Simulation summary

Task: estimate the HSE06 result for As on the Se site in Al2 Se3 (space group Cc, #9) (4a site at (0.36, 0.41, 0.12)) (remark: further charges may be stable).
Answer: (0/-) CTL above the VBM 0.74 eV and (0/-) CTL below the CBM 2.15 eV

Q: What does r2SCAN give for H2 K1 O4 P1 (space group Fdd2, #43)?
A: The 2p-projected electron count per O site in the occupied bands is 5.1 and the band center ε_2p − E<sub>VBM</sub> of occupied O states is -2.48 eV.

Task: estimate the r2SCAN result for Ag3 Ba2 Ca1 Sn4 (space group P-4m2, #115).
Answer: nearest-neighbour bond length d(Ag–Sn) 2.77 angstrom, nearest-neighbour bond length d(Ca–Sn) 3.08 angstrom and nearest-neighbour bond length d(Ba–Ag) 3.65 angstrom

Task: estimate the r2SCAN result for ordered Mg<sub>0.5</sub>Hg<sub>0.5</sub>Te (space group Pmn2<sub>1</sub>, #31) (ε_[010] = -0.75%, uniaxial).
Answer: electron band mass 0.11 m0

Q: What does r2SCAN+D3(BJ) give for ZrPt2S2Se4 (space group P3m1)?
A: The lowest Γ-point phonon frequency excluding acoustic modes (imaginary reported as negative) is 25.35 cm^-1.

Q: What does r2SCAN give for Au4 Ba2 Ge3 In1 (space group P-4m2, #115)?
A: The 5p-projected electron count per Ba site in the occupied bands is 6.0, the barium 5p band centre (filled states only, Fermi level at zero) is -13.46 eV, the 5d-projected electron count per Au site in the occupied bands is 9.6, the gold 5d band centre (filled states only, Fermi level at zero) is -4.83 eV, the 5s-projected electron count per In site in the occupied bands is 1.4 and the indium 5s band centre (filled states only, Fermi level at zero) is -5.44 eV.

Q: What does r2SCAN give for Ir2 Ni3 (space group R-3m, #166)?
A: The ⟨μ<sub>spin</sub>(Ir)⟩ including induced moments is 0.46 μ_B.

Q: What does r2SCAN give for Bi1 F7 Sr1 (space group P2<sub>1</sub>/m, #11) (300 K)?
A: The lattice contribution to the thermal conductivity along a within one grain of size 100 nm is 0.73 W/m·K, the intragranular κ<sub>lat</sub> along the b axis (grain size 100 nm) is 0.76 W/m·K and the lattice thermal conductivity along the c axis within a single 100 nm grain is 0.89 W/m·K.

Task: estimate the r2SCAN result for Co1 Ge1 Zr1 (space group Pnma, #62) (-0.5% biaxial strain parallel to (001)).
Answer: unit-cell parameter a 6.510 angstrom, b 3.902 angstrom, lattice parameter c 7.205 angstrom, calculated density 8.084 g/cc, average distance from each atom to its closest neighbor 2.498 angstrom and minimum distance from Zr to its nearest neighbors 2.731 angstrom

Q: What does LDA give for As2 Sn1 Zn1 (space group R3m, #160)?
A: The mean density of states in a window of roughly ±0.2 eV centred on E<sub>F</sub> is 0.068 states/eV per atom.

Task: estimate the r2SCAN result for Ag2 Ba2 Mg3 (space group C2/m, #12).
Answer: bare Drude plasma energy 3.73 eV, minimum principal-axis bare plasma energy ħω_p,min 3.06 eV, first (lowest) plasmon energy 8.44 eV, plasmonic FOM (−Re ε/Im ε) at 633 nm 0.83, α<sub>s</sub> (opaque sample) 30 % and luminous transmittance T<sub>lum</sub> for a 10 nm thin film 35 %

Q: What does r2SCAN shifted to the HSE06 gap+SOC give for At1 Br3 Fr4 (space group Cmmm, #65)?
A: The refractive index n (λ → ∞) is 1.71, the ε<sub>∞</sub> is 2.92, the refractive index at 589 nm is 1.75, the double refraction at long wavelengths is 0.003, the refractive-index anisotropy at 589 nm is 0.003 and the Abbe number is 24.

Task: estimate the r2SCAN with HSE06 band edges result for antisite Na on the Cd sublattice in Cd1 N8 Na4 U3 (space group R-3m, #166) (in equilibrium with the competing phases the host would decompose into).
Answer: charge-state -1 formation energy (E<sub>F</sub> at the VB maximum) 0.54 eV

Q: What does r2SCAN+rVV10 give for a (010) slab of LiC<sub>2</sub>HO<sub>2</sub> (space group P-1, #2) (d<sub>slab</sub> = 9.4 Å)?
A: The VBM depth below vacuum is 6.6 eV.

Task: estimate the r2SCAN+U and HSE06 result for Co1 O5 Sb1 Sr1 (space group C2/c, #15).
Answer: frequency of the strongest IR mode 627 cm^-1, absolute infrared intensity of the most intense band 953 km/mol, sum of infrared (IR) band intensities 7006 km/mol and highest longitudinal-optic (LO) polar mode frequency 819 cm^-1

Q: What does r2SCAN give for RhCuGe2 (space group Pmc21)?
A: The ε′(633 nm) is -0.02 and the imaginary part of the dielectric function at 633 nm is 22.

Task: estimate the r2SCAN+rVV10 result for C<sub>2</sub>H<sub>3</sub>N<sub>3</sub>O<sub>4</sub>SZn (space group P-1, #2).
Answer: energy above the hull (EAH) 162 meV atom⁻¹, cohesion energy 4.51 eV atom⁻¹ and calculated density 2.62 g/cc

Q: What does WC give for MgZn2S2Se (space group I-4m2)?
A: The computed smallest valence-to-conduction band gap at the same k-point is 2.035 eV.

Task: estimate the r2SCAN result for Ba4 Co1 Fe1 N4 (space group P2<sub>1</sub>/m, #11).
Answer: largest atomic magnetic moment 1.62 μ_B and μ_0M_s 0.00 T

Q: What does r2SCAN give for Au1 Mg1 Pt1 (space group Cm, #8)?
A: The stiffness coefficient c<sub>46</sub> is 3.6 GPa.

Q: What does r2SCAN give for Al1 C1 Ti3 (space group Pm-3m, #221)?
A: The computed band-gap energy is 0.0 eV.

Q: What does r2SCAN+rVV10 give for Ag4 Cl7 Fr1 (space group Immm, #71)?
A: The DOS at the Fermi level is 0.55 per eV per atom.

Task: estimate the r2SCAN result for Bi1 N2 S1 Ti4 (space group P-6m2, #187).
Answer: mean Bader charge on bismuth atoms -0.84 e, mean Bader charge on titanium atoms 1.50 e, mean Bader charge on nitrogen atoms -1.93 e and mean Bader charge on sulfur atoms -1.32 e

Task: estimate the r2SCAN result for cubic Laves phase NpFe<sub>2</sub>.
Answer: imaginary dielectric function ε<sub>2</sub> (interband only) at 0.5 eV 57, imaginary dielectric function ε<sub>2</sub> (interband only) at 0.75 eV 45, imaginary dielectric function ε<sub>2</sub> (interband only) at 1 eV 48, imaginary dielectric function ε<sub>2</sub> (interband only) at 1.25 eV 49, imaginary dielectric function ε<sub>2</sub> (interband only) at 1.5 eV 44 and imaginary dielectric function ε<sub>2</sub> (interband only) at 2 eV 30

Task: estimate the r2SCAN result for CaInGa4 (space group P6/mmm).
Answer: mean atomic volume 21 Å^3/atom

Task: estimate the HSE06 result for K3 Te6 Tl1 U2 (space group C2/m, #12).
Answer: computed band-gap energy 1.1 eV

Task: estimate the r2SCAN+rVV10 result for Ta2RhSe6 (space group C2/m).
Answer: computed E<sub>g</sub> (with SOC) 0.00 eV

Q: What does r2SCAN give for PtSnGe (space group F-43m)?
A: The formation energy per atom is -0.3 eV atom⁻¹.

Task: estimate the r2SCAN result for Fr3 H6 Ir1 (space group Fm-3m, #225).
Answer: formation energy per atom -0.4 eV atom⁻¹

Task: estimate the r2SCAN result for Ca2AgZnN (space group P21/m).
Answer: CIE 1976 lightness 74, CIELAB a* -2, CIELAB b* 7 and CIELAB chroma C* 7

Task: estimate the r2SCAN result for Au1 Ba2 O6 Sc1 (space group Fm-3m, #225) (600 K).
Answer: frequency ω at which the normalized cumulative κ<sub>L</sub> of 100 nm grains reaches 50% 81 cm^-1 and frequency ω at which the normalized cumulative κ<sub>L</sub> of 100 nm grains reaches 90% 202 cm^-1

Q: What does PBEsol+DMFT give for Co2 Fe1 Ni4 Pt1 (space group Pmmm, #47)?
A: The largest paramagnetic-state d-shell local moment at long times is 2.440 μ_B and the largest instantaneous d-shell magnetic moment is 2.702 μ_B.